{"compound": "Hg3O2Cl2", "space_group": "P2_1/c", "system": "n-type carriers", "method": "HSE06 with spin–orbit coupling", "Seebeck coefficient at 600 K (doping 1e+18 per cm³) [μV/K]": -409, "Seebeck coefficient at 600 K (doping 1e+19 per cm³) [μV/K]": -218, "Seebeck coefficient at 600 K (doping 1e+20 per cm³) [μV/K]": -72}
{"compound": "Zn2Ge3O8", "space_group": "P4332", "system": "holes", "method": "r2SCAN with spin–orbit coupling", "Seebeck coefficient at 600 K (doping 1e+18 per cm³) [μV/K]": 832, "Seebeck coefficient at 600 K (doping 1e+19 per cm³) [μV/K]": 633, "Seebeck coefficient at 600 K (doping 1e+20 per cm³) [μV/K]": 435, "Seebeck coefficient at 600 K (doping 1e+21 per cm³) [μV/K]": 239}
{"compound": "β-mercuric chromate", "system": "positive charge carriers (holes)", "method": "HSE06 with spin–orbit coupling", "Seebeck coefficient at 600 K (doping 1e+18 per cm³) [μV/K]": 698, "Seebeck coefficient at 600 K (doping 1e+19 per cm³) [μV/K]": 501, "Seebeck coefficient at 600 K (doping 1e+20 per cm³) [μV/K]": 312, "Seebeck coefficient at 600 K (doping 1e+21 per cm³) [μV/K]": 161}
{"compound": "Cs3BP2", "space_group": "C2/c", "system": "positive charge carriers (holes)", "method": "r2SCAN with spin–orbit coupling", "Seebeck coefficient at 600 K (doping 1e+18 per cm³) [μV/K]": 788, "Seebeck coefficient at 600 K (doping 1e+19 per cm³) [μV/K]": 590, "Seebeck coefficient at 600 K (doping 1e+20 per cm³) [μV/K]": 392, "Seebeck coefficient at 600 K (doping 1e+21 per cm³) [μV/K]": 194}
{"compound": "YSc3(BO3)4", "space_group": "R32", "system": "positive charge carriers (holes)", "method": "HSE06 with spin–orbit coupling", "Seebeck coefficient at 600 K (doping 1e+18 per cm³) [μV/K]": 768, "Seebeck coefficient at 600 K (doping 1e+19 per cm³) [μV/K]": 570, "Seebeck coefficient at 600 K (doping 1e+20 per cm³) [μV/K]": 373, "Seebeck coefficient at 600 K (doping 1e+21 per cm³) [μV/K]": 184}
{"compound": "HfSnO3", "space_group": "R-3", "system": "electrons", "method": "HSE06 with spin–orbit coupling", "Seebeck coefficient at 600 K (doping 1e+18 per cm³) [μV/K]": -728, "Seebeck coefficient at 600 K (doping 1e+19 per cm³) [μV/K]": -530, "Seebeck coefficient at 600 K (doping 1e+20 per cm³) [μV/K]": -332, "Seebeck coefficient at 600 K (doping 1e+21 per cm³) [μV/K]": -134}
{"compound": "TcP3", "space_group": "Pnma", "system": "positive charge carriers (holes)", "method": "r2SCAN with spin–orbit coupling", "remark": "The undoped crystal's own electrons and holes change the coefficient by 10 μV/K or more up to 10¹⁹ per cm³ at 600 K and up to 10²⁰ at 900 K, and the second set's often at heavier doping and lower temperature too. Those values, of which some even have their sign reversed, hang on the gap, and on giving electrons and holes the same relaxation time. r2SCAN usually makes a gap too narrow. HSE06 gives these bands a gap of 0.90 eV", "Seebeck coefficient at 600 K (doping 1e+18 per cm³) [μV/K]": 77, "Seebeck coefficient at 600 K (doping 1e+19 per cm³) [μV/K]": 393, "Seebeck coefficient at 600 K (doping 1e+20 per cm³) [μV/K]": 262, "Seebeck coefficient at 600 K (doping 1e+21 per cm³) [μV/K]": 112}
{"compound": "HfZrO4 (HZO)", "space_group": "I4_1/a", "system": "n-type carriers", "method": "HSE06 with spin–orbit coupling", "Seebeck coefficient at 600 K (doping 1e+18 per cm³) [μV/K]": -617, "Seebeck coefficient at 600 K (doping 1e+19 per cm³) [μV/K]": -420, "Seebeck coefficient at 600 K (doping 1e+20 per cm³) [μV/K]": -240, "Seebeck coefficient at 600 K (doping 1e+21 per cm³) [μV/K]": -136}
{"compound": "BaCaAg2P2", "space_group": "P-3m1", "system": "positive charge carriers (holes)", "method": "HSE06 with spin–orbit coupling", "Seebeck coefficient at 600 K (doping 1e+18 per cm³) [μV/K]": 447, "Seebeck coefficient at 600 K (doping 1e+19 per cm³) [μV/K]": 276, "Seebeck coefficient at 600 K (doping 1e+20 per cm³) [μV/K]": 112}
{"compound": "MgInF3", "space_group": "C2/m", "system": "electrons", "method": "HSE06 with spin–orbit coupling", "Seebeck coefficient at 600 K (doping 1e+18 per cm³) [μV/K]": -673, "Seebeck coefficient at 600 K (doping 1e+19 per cm³) [μV/K]": -475, "Seebeck coefficient at 600 K (doping 1e+20 per cm³) [μV/K]": -281, "Seebeck coefficient at 600 K (doping 1e+21 per cm³) [μV/K]": -104}
{"compound": "ZrCoP", "space_group": "Pnma", "system": "n-type carriers", "method": "HSE06 with spin–orbit coupling", "Seebeck coefficient at 600 K (doping 1e+18 per cm³) [μV/K]": -25, "Seebeck coefficient at 600 K (doping 1e+19 per cm³) [μV/K]": -26, "Seebeck coefficient at 600 K (doping 1e+20 per cm³) [μV/K]": -33, "Seebeck coefficient at 600 K (doping 1e+21 per cm³) [μV/K]": -47}
{"compound": "matlockite-type bismuth oxyiodide", "system": "n-type carriers", "method": "r2SCAN with spin–orbit coupling", "Seebeck coefficient at 600 K (doping 1e+18 per cm³) [μV/K]": -513, "Seebeck coefficient at 600 K (doping 1e+19 per cm³) [μV/K]": -315, "Seebeck coefficient at 600 K (doping 1e+20 per cm³) [μV/K]": -124, "Seebeck coefficient at 600 K (doping 1e+21 per cm³) [μV/K]": -52}